Computed values

Y₂MgAg₃ (P3̄m1) | DFT (PBEsol) | square-wire resistivity ρ (w = 8 nm, T = 300 K): 78.4 μΩ cm